DFT results

1. La2MoO5 [P4/m, tetragonal]: r2SCAN computed bandgap 0.7 eV
2. Mg2MoInO6 [R3, rhombohedral], (0001) biaxial strain, ε = +2%: HSE06 computed bandgap 0.0 eV